Calculated properties

With MS1, we obtain for rhombohedral AlB₃As₄ (R3m, No. 160) (uniaxial strain ε = +2% along [1-100]) a calculated lowest direct bandgap of 1.075 eV.
Calculations on monoclinic V₃CrO₈ (Cm, No. 8) with r2SCAN+U yield a shear modulus μ of 74.3 GPa, a Young modulus of 195 GPa, a ν of 0.31, a mass density of 4.06 g cm⁻³, an incompressibility K of 172 GPa and a universal anisotropy index A^U of 0.58.
Calculations on TmBi2O4I (P4/mmm) with r2SCAN shifted to the HSE06 gap (remark: 4f levels left out) yield a calculated blueshift of the absorption onset from the bandgap of 0.56 eV, a threshold energy for direct absorption of 10 per micrometer of 3.62 eV, a 589 nm absorption coefficient due to k-conserving transitions of 0.00 per μm and an ideal PCE at 0.5 μm absorber thickness (direct transitions only) of 5.6 %.
With r2SCAN+rVV10, we obtain for triclinic C₂₀H₂₂Ag₂F₁₂O₄S₄ (P-1, No. 2) a single-crystal elastic constant C45 of 0.3 GPa, a single-crystal elastic constant C46 of -0.1 GPa and a single-crystal elastic constant C56 of 0.3 GPa.
Calculations on the tetragonal titanium hydride (101)/tetragonal AlGaAs₂(112) [zincblende (110)] interface with r2SCAN+rVV10 with HSE06 band edges (remark: this method failed a lab check: a barrier's change between two metals on one substrate) yield an electron Schottky barrier of 0.64 eV and a hole Schottky barrier of 1.11 eV.
With PBEsol on HSE06 bands with spin–orbit coupling, we obtain for B4P3Sb (Amm2) (remark: doubtful) a direction-averaged μe at 300 K of 687.1 cm² V⁻¹ s⁻¹, a μe along the stress axis at 300 K of 520.0 cm² V⁻¹ s⁻¹, an average electron mobility perpendicular to the stress at 300 K of 770.6 cm² V⁻¹ s⁻¹, a hole mobility at 300 K averaged over x, y and z of 2148 cm² V⁻¹ s⁻¹, a μh along the stress axis at 300 K of 3952 cm² V⁻¹ s⁻¹ and a mean transverse hole mobility μh (⊥ loading axis, T = 300 K) of 1246 cm² V⁻¹ s⁻¹.
Calculations on tetragonal Pd₂RuTa (P4/mmm, No. 123) with DFT (r2SCAN) yield an electron occupation of the 5d subshell per tantalum atom of 3.7, a normalized first moment of the occupied Ta 5d projected density of states about EF of -3.22 eV, an electron occupation of the 4d subshell per ruthenium atom of 7.4, a normalized first moment of the occupied Ru 4d projected density of states about EF of -2.36 eV, an electron occupation of the 4d subshell per palladium atom of 9.1 and a normalized first moment of the occupied Pd 4d projected density of states about EF of -3.72 eV.
Calculations on tetragonal Al₄V₂Zr (I4/mmm, No. 139) with DFT (r2SCAN) yield a site magnetic moment (max.) of 1.51 μ_B, a saturation magnetic polarisation Js of 0.00 T, an unsigned degree of spin polarisation at EF of 0.00 % and a min(E_non-FM) − EFM of -137 meV per magnetic atom.
Calculations on monoclinic SrBaRb₂Cl₆ (P2₁/c, No. 14) with r2SCAN+rVV10 yield an energy above hull (E_hull) of 56 meV atom⁻¹, an atomization energy per atom of 4.03 eV per atom and a mass density of 2.94 g cm⁻³.
Calculations on monoclinic MnZnLi₄O₆ (C2, No. 5) with r2SCAN+U yield a me* of 3.80 m_e.
Calculations on monoclinic NaCl₅ (Cm, No. 8) with r2SCAN+rVV10 yield an electron occupation of the 3p subshell per chlorine atom of 5.1 and a centre of gravity of the occupied Cl 3p states with respect to the top of the valence band of -2.31 eV.
With r2SCAN+rVV10 with HSE06 band edges, we obtain for a F atom occupying an O lattice site in monoclinic SnTiO₃ (P2₁/m, No. 11) (Wyckoff site 2e at 0.81, 0.25, 0.33, growth conditions giving the lowest defect formation energy) a formation energy at the VBM for charge state +1 of -1.38 eV, a formation energy at the VBM for charge state 0 of 0.80 eV and a formation energy at the VBM for charge state -1 of 3.46 eV.
Calculations on hexagonal ScAgO₂ (P6₃/mmc, No. 194) (temperature: 300, bands: hse06, carriers: holes, doping: 19) with perturbation theory (r2SCAN) yield an electronic dielectric constant supplied to AMSET of 5.4.
Calculations on Ru-99 Moessbauer spectrometry of monoclinic InRuZr₂ (P2/m, No. 10) with DFT (r2SCAN) yield a Ru isomer shift relative to Ru metal of 0.07 mm/s, a signed quadrupole coupling constant (QCC) of Ru of 0.54 mm/s, an electric field gradient (EFG) Vzz at ruthenium nuclei of 6.98 ×10²¹ V/m² and a Ru-site field-gradient asymmetry parameter of 0.27.
Calculations on an O atom occupying a Sb lattice site in half-Heusler CoHfSb (at the chemical potential limit most favorable to the defect) with r2SCAN with HSE06 band edges (remark: further charges may be stable) yield a formation energy at the VBM for charge state +1 of 6.29 eV, a formation energy at the VBM for charge state 0 of 6.08 eV, a formation energy at the VBM for charge state -1 of 6.76 eV, a formation energy at the VBM for charge state -2 of 7.75 eV and a formation energy at the VBM for charge state -3 of 8.95 eV.
With r2SCAN+rVV10, we obtain for monoclinic Nb₂AgTe₄ (Pm, No. 6) an absorption cross section per unit volume of a small sphere in water from 400 to 700 nm of 10 μm²/μm³ and an absorption cross section per unit volume of a small sphere in water from 700 to 1350 nm of 5.1 μm²/μm³.